Computed values

Y2ZnMnO6 (C2/m), spins alternating (001) planes
functional: HSE
total magnetic moment per atom: 0.00 μ_B/atom

BaCuZnGe2 (I-4m2)
functional: r²SCAN
imaginary part of the dielectric constant due to interband transitions at 0.5 eV: 30
imaginary part of the dielectric constant due to interband transitions at 0.75 eV: 14
imaginary part of the dielectric constant due to interband transitions at 1 eV: 6.8
imaginary part of the dielectric constant due to interband transitions at 1.25 eV: 15
imaginary part of the dielectric constant due to interband transitions at 1.5 eV: 15
imaginary part of the dielectric constant due to interband transitions at 2 eV: 16

GeV$_{2}$I$_{6}$ (C2/m)
functional: r2SCAN+U+rVV10
unsigned on-site spin magnetic moment (V, w/ SOC): 2.71 μ_B
net spin moment with SOC: 6.00 μB per formula unit

HfZn$_{11}$Al (C2/m)
functional: r²SCAN
plasma energy ħω_p: 4.80 eV
RMS Fermi velocity: 7.65 ×10⁵ m/s
electrical resistivity times electron MFP: 18.8 ×10⁻¹⁶ Ω m²
lowest free-carrier plasma energy: 4.45 eV
highest plasma frequency ω$_{p}$ in any direction: 5.27 eV
ρλ along the most favorable axis: 15.5 ×10⁻¹⁶ Ω m²

perovskite MgNi$_{3}$C
functional: r2SCAN + SOC
m$_{orb}$(Ni) for M ∥ a: 0.007 μ_B

Nb7Ga3 (C2/m)
functional: r²SCAN
maximum ρλ over the transport axes: 22.9 ×10⁻¹⁶ Ω m²

MoNbCo$_{2}$Si$_{4}$ (P$\bar{4}$m2)
functional: GGA-PBEsol
D(E) averaged from about 0.2 eV below to about 0.2 eV above E$_{F}$: 0.863 states/eV per atom

MnGe$_{2}$SSe$_{2}$ (Imm2)
functional: HSE
total magnetic moment per atom: 0.83 μ_B/atom

LaIr$_{2}$Si$_{2}$N (I4/mmm)
functional: r²SCAN
intensity reflection coefficient at 450 nm: 34 %
intensity reflection coefficient at 550 nm: 34 %
intensity reflection coefficient at 633 nm: 34 %
intensity reflection coefficient at 650 nm: 34 %

Ti$_{10}$CoSnSb$_{4}$ (I422)
functional: r²SCAN
unsigned on-site spin magnetic moment (Co, w/ SOC): 1.57 μ_B
net spin moment with SOC: 1.64 μB per formula unit

PaRhSbH (P3m1)
functional: r²SCAN
ab-plane effective electron mass: 2.1 mₑ
m$_{e}$* along c: 4.1 mₑ

KNiIrCl6 (P312)
functional: r2SCAN+U+rVV10
site-averaged Ni spin moment (incl. induced contributions): 2 μ_B

Co$_{2}$TiSn(001) (P4/mmm)
functional: r²SCAN
vacuum work function: 4.98 eV

Ba$_{2}$LuRhO$_{6}$ (Fm$\bar{3}$m)
functional: r²SCAN
magnetization: 0.17 T
spin polarization ratio at the Fermi level: -100 %

ZnP4O11 (P21/c)
functional: r²SCAN
mean Bader charge on zinc atoms: 1.54 e
mean Bader charge on phosphorus atoms: 3.88 e
mean Bader charge on oxygen atoms: -1.55 e

Ni$_{2}$As (Cmc2$_{1}$)
functional: r²SCAN
volume per atom: 12.2 Å³ per atom

Bi2Se3 (R-3m), at 2 GPa
functional: DFT-LDA
D(E) averaged from about 0.2 eV below to about 0.2 eV above E$_{F}$: 0.261 states/eV per atom

LaBiO3 (P21/m)
functional: r2SCAN shifted to the HSE06 gap
refractive index in the long-wavelength limit: 2.18
high-frequency dielectric constant: 4.73
optical constant n at 589 nm: 2.25
zero-frequency electronic birefringence Δn(0): 0.100
refractive-index anisotropy at 589 nm: 0.108
Abbe no.: 23

Zn2GeSiP4 (I-4)
functional: r2SCAN+rVV10
Debye-averaged speed of sound: 4.26 km/s
highest acoustic velocity v$_{max}$ over all propagation directions: 7.04 km/s
slowest speed of sound in any crystal direction: 3.17 km/s
polycrystalline acoustic impedance: 25.4 MRayl
Cahill minimum thermal conductivity κ$_{min}$ at 300 K: 0.96 W/m·K

GdV$_{x}$Cr$_{1-x}$O$_{3}$ (x = 0.25) (Pnma), random alloy
functional: r2SCAN+U
mean first-shell distance R for V–O pairs: 2.01 Å
mean first-shell distance R for Cr–O pairs: 1.99 Å

YZrFe$_{8}$B$_{2}$ (P6/mmm)
functional: r²SCAN
volume per atom: 12.7 Å³ per atom

hexagonal WS$_{2}$ (0001) on top of trigonal La$_{2}$O$_{2}$S (0001)
functional: r2SCAN+rVV10 with HSE06 band edges
barrier height for holes going from WS$_{2}$ to La$_{2}$O$_{2}$S: 0.52 eV
barrier height for electrons going from La$_{2}$O$_{2}$S to WS$_{2}$: -2.06 eV

YScN$_{2}$ (Pmmn), -0.75% (001) biaxial strain
functional: PET-OMat-S+D3(BJ) (machine-learned potential)
lowest Γ-point phonon frequency excluding acoustic modes (imaginary reported as negative): 154.2 cm⁻¹

SnSi$_{3}$C (R3m), neutral missing Si atom (v$_{\mathrm{Si}}$) (site 6 of 6), supercell size: 40 atoms
functional: vdW-DF2
D(E) averaged from about 0.4 eV below to about 0.4 eV above E$_{F}$: 0.153 states/eV per atom

Ba$_{6}$PtTi$_{5}$O$_{18}$ (P3m1), T = 300 K
functional: r²SCAN
frequency at 50% cumulative lattice thermal conductivity for 100 nm grains: 63 cm⁻¹
frequency at 90% cumulative lattice thermal conductivity for 100 nm grains: 212 cm⁻¹

Co23B6 (Fm-3m)
functional: r²SCAN
minimum swap energy ΔE$_{swap}$ over pairs of unlike atoms: 1.26 eV

InAlN2 (Pna21), (010) surface, 16.6 Å film
functional: HSE
average nearest-neighbor distance: 1.927 Å
slab thickness between the outermost nuclei: 15.19 Å
minimum atomic pair distance r$_{min}$: 1.779 Å

Ge7Si (Cm)
functional: GFN1-xTB (tight binding)
lowest Γ-point phonon frequency excluding acoustic modes (imaginary reported as negative): 51.84 cm⁻¹

Ca24MnRu5O36 (P-3)
functional: r²SCAN
maximum local magnetic moment: 2.50 μ_B
magnetization: 0.01 T
energy advantage of parallel spin alignment over the best alternative arrangement: -10 meV per magnetic atom

TiNiAs$_{2}$ (Pnma)
functional: r²SCAN
maximum ρλ over the transport axes: 27.9 ×10⁻¹⁶ Ω m²

quartz (SiO$_{2}$) (P3$_{2}$21), C replacing O adjacent to a Cu interstitial defect (C$_{\mathrm{O}}$–Cu$_{\mathrm{i}}$)
functional: HSE
remark: another spin is within 0.1 eV
spin magnetic moment in the +1 charge state: 2 μ_B

Na2LiRh3S6 (R-3)
functional: PET-OMat-S (machine-learned potential)
volume per atom: 17.6 Å³ per atom